With PET-OMat-S (machine-learned potential), we obtain for Os6BSi2 (P-62m) (remark: doubtful: the cell is unstable against strain in DFT) a C11 of 266.0 GPa, a C12 of 467.1 GPa, a C13 of 198.4 GPa, a C33 of 568.7 GPa and a C44 of 120.9 GPa. With revPBE, we obtain for NbSe3 (P21/m) (remark: it relaxed far from the starting structure; from a calculation that gave no moduli) a C11 of 1.0 GPa, a C12 of 1.3 GPa, a C13 of 5.2 GPa, a C33 of 39.6 GPa, a C44 of 20.3 GPa and a C66 of 2.7 GPa. Calculations on Lu2NBi (P4/nmm) with MACE-MPA-0 (machine-learned potential) (remark: doubtful: the cell is unstable against strain in DFT) yield a C11 of 84.18 GPa, a C12 of 119.2 GPa, a C13 of 5.89 GPa, a C33 of 121.1 GPa and a C44 of 9.29 GPa. With B3LYP, we obtain for C15 Cr2Nb (remark: from a calculation that gave no moduli) a C11 of 212 GPa, a C12 of 257 GPa, a C13 of 257 GPa, a C33 of 212 GPa, a C44 of 42.2 GPa and a C66 of 42.2 GPa.